According to r2SCAN, EuMn2As2 [P-3m1] has a reflectance (450 nm) of 37 %, a reflectance (550 nm) of 35 %, a reflectance (633 nm) of 36 % and a reflectance (650 nm) of 37 %.

According to learned potential, on a structure that it relaxed and DFT didn't, a (010)-oriented surface of perovskite CaIrO3 (slab: large) has an adsorption energy of OH by a learned potential, on a structure that it relaxed and DFT didn't of 0.27 eV, an adsorption energy of OOH by a learned potential, on a structure that it relaxed and DFT didn't of 3.54 eV and an adsorption energy of OH less that of OOH by a learned potential, on a structure that it relaxed and DFT didn't of -3.264 eV.

At the r2SCAN level, BaCu2As2 [P4/mmm] shows a resistivity times mean free path along worst axis of 20.5 ×10⁻¹⁶ Ω m².

At the r2SCAN+rVV10 level, monoclinic La6SiAs2S3 [C2/m] shows a reflectance (450 nm) of 29 %, a reflectance (550 nm) of 26 %, a reflectance (633 nm) of 23 % and a reflectance (650 nm) of 23 %.

According to rev-vdW-DF2, LaF2I [R-3m] has a volume of 22.3 Å³ per atom.

At the r2SCAN level, monoclinic La4C7 [P21/c] shows an elastic constant (C46) of 9.0 GPa.

According to r2SCAN+U, monoclinic CsV2O5 [P21/c] has a calculated band gap of 1.92 eV.

At the r2SCAN with HSE06 band edges level, a H interstitial in α-Bi2Ti4O11 (in the growth limit that most favours this defect) shows a formation energy with Fermi level in mid gap of 0.11 eV.